First-principles data

| compound | space group | system | theory | result |
|---|---|---|---|---|
| tetragonal ErS2 | #129 | - | r2SCAN meta-GGA | hyperbolic bandwidth 2.03 eV; mean imaginary dielectric constant ε₂ due to interband transitions at wavelengths of 800 to 2500 nm 1.3 |
| trigonal MnS2 | #164 | - | PBEsol+DMFT | largest local d moment surviving at long times in the paramagnet 3.174 μB; largest instantaneous d-shell moment m_inst 3.409 μB |
| tetragonal Be2TeSe | #122 | selenium interstitial, in the growth environment that most promotes this defect | r2SCAN with HSE06 band edges | E_form (E_F at midgap) 3.84 eV |
| cubic NbFe4Au | #216 | - | r2SCAN meta-GGA | G-modulus 77.7 GPa; Young's modulus of elasticity 201 GPa; Poisson ratio 0.29; mass per unit volume 10.5 g/cm^3; bulk modulus −V(∂P/∂V) 162 GPa; A^U 0.97 |